* ScZrSb (I4/mmm, No. 139): r2SCAN meta-GGA K_0 86 GPa
* Ti4GeC2S (P-6m2, No. 187): DFT (PBEsol) K_0 178 GPa
* InGa4P4Sb (R3m, No. 160): PET-MAD-S 1.6 (machine-learned potential) K_0 68 GPa
* MgAu4Al3 (I4/mmm, No. 139): r2SCAN meta-GGA K_0 125 GPa
* Cu3FeGa2Rh2O9 (P-6m2, No. 187): r²SCAN+U K_0 186 GPa
* SrPt3Al5 (Cmcm, No. 63): r2SCAN meta-GGA K_0 113 GPa
* La3YRh4 (Cm): MACE-MPA-0 (machine-learned potential) K_0 80 GPa
* Ba2CaMgAl2F14 (C2/c, No. 15): r2SCAN meta-GGA K_0 73 GPa
* YSb2 (Cmce, No. 64): r²SCAN+rVV10 K_0 66 GPa
* SmFe2Si2 (I4/mmm, No. 139): r2SCAN meta-GGA K_0 125 GPa
* ScCr2Nb3N6 (P63/mcm, No. 193): r2SCAN meta-GGA K_0 294 GPa
* SrNiRh (Imma, No. 74): r2SCAN meta-GGA K_0 98 GPa